| compound | symmetry | system | functional | remark | result | expt. |
|---|---|---|---|---|---|---|
| Y₄Te₂SeS₄ | C2/m, #12 | n-type carriers | r²SCAN with spin–orbit coupling | - | Seebeck coefficient S at T = 900 K and doping concentration 1e+18 cm⁻³ -729 μV K⁻¹; Seebeck coefficient S at T = 900 K and doping concentration 1e+19 cm⁻³ -531 μV K⁻¹; Seebeck coefficient S at T = 900 K and doping concentration 1e+20 cm⁻³ -332 μV K⁻¹; Seebeck coefficient S at T = 900 K and doping concentration 1e+21 cm⁻³ -130 μV K⁻¹ | - |
| Ca₂Rh₃CuSn₄ | P4̄m2, #115 | - | r2SCAN | - | interband ε_2 at 3 eV 7.1; interband ε_2 at 5 eV 6.7 | - |
| Be | P6₃/mmc, #194 | - | BEEF-vdW | - | elastic tensor component C33 410 GPa; elastic tensor component C44 167 GPa; elastic tensor component C66 137 GPa | C33 336.4 GPa (hcp, single crystal, 298 K), C44 162.5 GPa (hcp, single crystal, 298 K), C66 136 GPa (single crystal) |
| CeTi₂O₆ | C2/c, #15 | at 300 K | r2SCAN | - | κ_L,a 2.5 W/m·K; lattice thermal conductivity along [010] 2.8 W/m·K; κ_L along c 4.1 W/m·K | - |
| 2H-WTe₂ | P6₃/mmc, #194 | neutral missing W atom, W-rich | r²SCAN+rVV10 | - | formation enthalpy 3.26 eV | - |
| NaH | Fm3̄m, #225 | valence-band holes | HSE06 with spin–orbit coupling | - | Seebeck coefficient S at T = 600 K and doping concentration 1e+18 cm⁻³ 828 μV K⁻¹; Seebeck coefficient S at T = 600 K and doping concentration 1e+19 cm⁻³ 630 μV K⁻¹; Seebeck coefficient S at T = 600 K and doping concentration 1e+20 cm⁻³ 432 μV K⁻¹; Seebeck coefficient S at T = 600 K and doping concentration 1e+21 cm⁻³ 238 μV K⁻¹ | - |
| Ba₄Pt₂CuAu | R3m, #160 | 1 + 1 superlattice | PET-OMat-S (machine-learned potential) | - | ΔH_f -0.53 eV/atom | - |
| (210) NOF₃ surface | Pa3̄, #205 | - | r²SCAN+rVV10 | - | E_vac − E_VBM 10.04 eV | - |
| Sc2Te2S2O13 | P-1 | - | r²SCAN with spin–orbit coupling | - | magnitude of the valence-band spin splitting 0.00 meV; linear spin-splitting coefficient for holes 0.00 eV Å; spin-splitting energy ΔE (CB) 0.00 meV; CB spin-splitting coefficient α 0.00 eV Å | - |
| Ba3SiSe4O | R3m | - | PBEsol | - | ΔH_f -1.82 eV/atom | - |
| B₃AlPSb₃ | R3m, #160 | - | HSE06 | - | ΔH_f 0.32 eV/atom | - |
| Co2ZnC | R-3m | - | r2SCAN | - | magnitude of the Zn quadrupole coupling constant 23.3 MHz; highest ν_NQR(Zn) 7.00 MHz; C-site V_zz 0.59 ×10²¹ V/m²; C-site field-gradient asymmetry parameter 0.00 | - |
| ThCr₂B₆ | Immm, #71 | valence-band holes | r²SCAN with spin–orbit coupling | The undoped crystal's own electrons and holes change the coefficient by 10 μV/K or more up to 10²¹ per cm³ at 300 K, up to 10²¹ at 600 K and up to 10²¹ at 900 K, and the second set's often at heavier doping and lower temperature too. Those values hang on the overlap, and on giving electrons and holes the same relaxation time. r2SCAN can close a real gap | Seebeck coefficient S at T = 900 K and doping concentration 1e+18 cm⁻³ 15 μV K⁻¹; Seebeck coefficient S at T = 900 K and doping concentration 1e+19 cm⁻³ 15 μV K⁻¹; Seebeck coefficient S at T = 900 K and doping concentration 1e+20 cm⁻³ 15 μV K⁻¹; Seebeck coefficient S at T = 900 K and doping concentration 1e+21 cm⁻³ 17 μV K⁻¹ | - |
| In₂GaPBi₂ | P3m1, #156 | - | PET-OMat-S (machine-learned potential) | - | ΔH_f 0.00 eV/atom | - |
| Ni7Zn6Ge2 | Fd-3m | - | r2SCAN | - | interband ε_2 at 0.5 eV 110; interband ε_2 at 0.75 eV 75; interband ε_2 at 1 eV 39; interband ε_2 at 1.25 eV 20; interband ε_2 at 1.5 eV 14; interband ε_2 at 2 eV 11 | - |
| B4N2PAs | Pmm2 | - | LDA | - | V/N 8.9 Å³ per atom | - |